{"formula": "BaZnTi2N4", "sg": "P4/nmm", "xc": "PET-MAD, harmonic, on a structure that the potential relaxed and DFT didn't", "ratio of the lowest phonon gap's upper edge to its lower (1 if there is no gap) by a learned potential": 1, "zero-point energy by a learned potential [meV per atom]": 63.1, "vibrational entropy at 298 K by a learned potential [J/(mol K)]": 170.4}
{"formula": "wurtzite-stannite Cu2HgSiS4", "case": "element: Hg", "xc": "a learned potential, harmonic, on a structure that the potential relaxed and DFT didn't", "ratio of the lowest phonon gap's upper edge to its lower (1 if there is no gap) by a learned potential": 1.2, "zero-point energy by a learned potential [meV per atom]": 42.4, "vibrational entropy at 298 K by a learned potential [J/(mol K)]": 248.8, "mean frequency of Hg's vibrations by a learned potential [cm⁻¹]": 62, "root-mean-square displacement of Hg along one axis at 298 K by a learned potential [Å]": 0.135}
{"formula": "YAg3PdO4", "sg": "Pnma", "xc": "PET-MAD, harmonic, on a structure that the potential relaxed and DFT didn't", "ratio of the lowest phonon gap's upper edge to its lower (1 if there is no gap) by a learned potential": 1.13, "zero-point energy by a learned potential [meV per atom]": 49.0, "vibrational entropy at 298 K by a learned potential [J/(mol K)]": 261.0}
{"formula": "CaCu5-type SrCu5", "xc": "a learned potential, harmonic, on a structure that the potential relaxed and DFT didn't", "ratio of the lowest phonon gap's upper edge to its lower (1 if there is no gap) by a learned potential": 1, "zero-point energy by a learned potential [meV per atom]": 26.0, "vibrational entropy at 298 K by a learned potential [J/(mol K)]": 221.4}
{"formula": "orthorhombic LiGdHfO4", "sg": "Pnnm", "xc": "PET-OMat, harmonic, on a structure that the potential relaxed and DFT didn't", "ratio of the lowest phonon gap's upper edge to its lower (1 if there is no gap) by a learned potential": 1, "zero-point energy by a learned potential [meV per atom]": 61.4, "vibrational entropy at 298 K by a learned potential [J/(mol K)]": 145.6}
{"formula": "triclinic CuMo2O7", "sg": "P-1", "xc": "a learned potential, harmonic, on a structure that the potential relaxed and DFT didn't", "ratio of the lowest phonon gap's upper edge to its lower (1 if there is no gap) by a learned potential": 1.02, "zero-point energy by a learned potential [meV per atom]": 73.0, "vibrational entropy at 298 K by a learned potential [J/(mol K)]": 195}
{"formula": "monoclinic BaMg3Hg2", "sg": "C2/m", "xc": "a learned potential, harmonic, on a structure that the potential relaxed and DFT didn't", "ratio of the lowest phonon gap's upper edge to its lower (1 if there is no gap) by a learned potential": 1, "zero-point energy by a learned potential [meV per atom]": 22.4, "vibrational entropy at 298 K by a learned potential [J/(mol K)]": 261.6}
{"formula": "rhombohedral Mn3WO6", "sg": "R-3", "xc": "a learned potential, harmonic, on a structure that the potential relaxed and DFT didn't", "ratio of the lowest phonon gap's upper edge to its lower (1 if there is no gap) by a learned potential": 1.1, "zero-point energy by a learned potential [meV per atom]": 60.4, "vibrational entropy at 298 K by a learned potential [J/(mol K)]": 218}
{"formula": "Ba4CaGe", "sg": "P4/nmm", "xc": "PET-MAD, harmonic, on a structure that the potential relaxed and DFT didn't", "ratio of the lowest phonon gap's upper edge to its lower (1 if there is no gap) by a learned potential": 1, "zero-point energy by a learned potential [meV per atom]": 15.4, "vibrational entropy at 298 K by a learned potential [J/(mol K)]": 313.2}
{"formula": "orthorhombic Zn2BeS3", "sg": "Cmc21", "case": "element: Be", "xc": "a learned potential, harmonic, on a structure that the potential relaxed and DFT didn't", "ratio of the lowest phonon gap's upper edge to its lower (1 if there is no gap) by a learned potential": 1.15, "zero-point energy by a learned potential [meV per atom]": 52.1, "vibrational entropy at 298 K by a learned potential [J/(mol K)]": 144.0, "mean frequency of Be's vibrations by a learned potential [cm⁻¹]": 501, "root-mean-square displacement of Be along one axis at 298 K by a learned potential [Å]": 0.092}
{"formula": "Gd2Ni2O5", "sg": "R32", "xc": "PET-OMat, harmonic, on a structure that the potential relaxed and DFT didn't", "ratio of the lowest phonon gap's upper edge to its lower (1 if there is no gap) by a learned potential": 1, "zero-point energy by a learned potential [meV per atom]": 52.5, "vibrational entropy at 298 K by a learned potential [J/(mol K)]": 208.8}
{"formula": "tetragonal TiPt7BeSi", "sg": "I4mm", "xc": "a learned potential, harmonic, on a structure that the potential relaxed and DFT didn't", "ratio of the lowest phonon gap's upper edge to its lower (1 if there is no gap) by a learned potential": 1.33, "zero-point energy by a learned potential [meV per atom]": 36.3, "vibrational entropy at 298 K by a learned potential [J/(mol K)]": 320}
{"formula": "monoclinic Ba2SrAs2", "sg": "P21/c", "xc": "a learned potential, harmonic, on a structure that the potential relaxed and DFT didn't", "ratio of the lowest phonon gap's upper edge to its lower (1 if there is no gap) by a learned potential": 1, "zero-point energy by a learned potential [meV per atom]": 18.9, "vibrational entropy at 298 K by a learned potential [J/(mol K)]": 230.5}
{"formula": "rhombohedral MgSb2Se4", "sg": "R-3m", "xc": "a learned potential, harmonic, on a structure that the potential relaxed and DFT didn't", "ratio of the lowest phonon gap's upper edge to its lower (1 if there is no gap) by a learned potential": 1, "zero-point energy by a learned potential [meV per atom]": 23.5, "vibrational entropy at 298 K by a learned potential [J/(mol K)]": 283.5}
{"formula": "monoclinic hafnium tungstate (HfW2O8)", "sg": "C2/m", "xc": "a learned potential, harmonic, on a structure that the potential relaxed and DFT didn't", "ratio of the lowest phonon gap's upper edge to its lower (1 if there is no gap) by a learned potential": 1.04, "zero-point energy by a learned potential [meV per atom]": 71.8, "vibrational entropy at 298 K by a learned potential [J/(mol K)]": 241}
{"formula": "monoclinic Sr2SnC3", "sg": "C2/m", "xc": "PET-OMat, harmonic, on a structure that the potential relaxed and DFT didn't", "ratio of the lowest phonon gap's upper edge to its lower (1 if there is no gap) by a learned potential": 1, "zero-point energy by a learned potential [meV per atom]": 85.8, "vibrational entropy at 298 K by a learned potential [J/(mol K)]": 165.6}
{"formula": "monoclinic Sc3Se3S", "sg": "Cm", "xc": "a learned potential, harmonic, on a structure that the potential relaxed and DFT didn't", "ratio of the lowest phonon gap's upper edge to its lower (1 if there is no gap) by a learned potential": 1, "zero-point energy by a learned potential [meV per atom]": 35.1, "vibrational entropy at 298 K by a learned potential [J/(mol K)]": 212.8}
{"formula": "monoclinic ScTaO3S", "sg": "C2/m", "xc": "PET-MAD, harmonic, on a structure that the potential relaxed and DFT didn't", "ratio of the lowest phonon gap's upper edge to its lower (1 if there is no gap) by a learned potential": 1.03, "zero-point energy by a learned potential [meV per atom]": 65.2, "vibrational entropy at 298 K by a learned potential [J/(mol K)]": 119.4}
{"formula": "cubic Sr4Ga11Ge12", "sg": "Pm-3n", "case": "element: Sr", "xc": "a learned potential, harmonic, on a structure that the potential relaxed and DFT didn't", "ratio of the lowest phonon gap's upper edge to its lower (1 if there is no gap) by a learned potential": 1.04, "zero-point energy by a learned potential [meV per atom]": 25.5, "vibrational entropy at 298 K by a learned potential [J/(mol K)]": 1110, "mean frequency of Sr's vibrations by a learned potential [cm⁻¹]": 52}
{"formula": "orthorhombic BaLaSbO5", "sg": "Pnma", "xc": "PET-MAD, harmonic, on a structure that the potential relaxed and DFT didn't", "ratio of the lowest phonon gap's upper edge to its lower (1 if there is no gap) by a learned potential": 1, "zero-point energy by a learned potential [meV per atom]": 55.9, "vibrational entropy at 298 K by a learned potential [J/(mol K)]": 188.0}
{"formula": "monoclinic Nb6Si", "sg": "C2/m", "xc": "a learned potential, harmonic, on a structure that the potential relaxed and DFT didn't", "ratio of the lowest phonon gap's upper edge to its lower (1 if there is no gap) by a learned potential": 1.45, "zero-point energy by a learned potential [meV per atom]": 36.3, "vibrational entropy at 298 K by a learned potential [J/(mol K)]": 210.7}
{"formula": "hexagonal nitrogen(III) fluoride (NF3)", "sg": "P63mc", "xc": "a learned potential, harmonic, on a structure that the potential relaxed and DFT didn't", "ratio of the lowest phonon gap's upper edge to its lower (1 if there is no gap) by a learned potential": 5.74, "zero-point energy by a learned potential [meV per atom]": 75.3, "vibrational entropy at 298 K by a learned potential [J/(mol K)]": 130.4}
{"formula": "orthorhombic Ni5B3", "sg": "Cmcm", "xc": "PET-MAD, harmonic, on a structure that the potential relaxed and DFT didn't", "ratio of the lowest phonon gap's upper edge to its lower (1 if there is no gap) by a learned potential": 1.02, "zero-point energy by a learned potential [meV per atom]": 60.6, "vibrational entropy at 298 K by a learned potential [J/(mol K)]": 163.2}
{"formula": "Co3SnGe2", "sg": "P6/mmm", "xc": "a learned potential, harmonic, on a structure that the potential relaxed and DFT didn't", "ratio of the lowest phonon gap's upper edge to its lower (1 if there is no gap) by a learned potential": 1, "zero-point energy by a learned potential [meV per atom]": 35.1, "vibrational entropy at 298 K by a learned potential [J/(mol K)]": 183.0}